Crystal  Symmetry  System  Functional  Charge-state transition level (+1/0) referenced to the VBM [eV]  Charge-state transition level (+1/0) under the CBM [eV]  Charge-state transition level (0/−2) referenced to the VBM [eV]  Charge-state transition level (0/−2) under the CBM [eV]
sulvanite-type Cu3TaS4  P-43m  interstitial S  r²SCAN with HSE06 band edges  0.62  2.30  2.81  0.10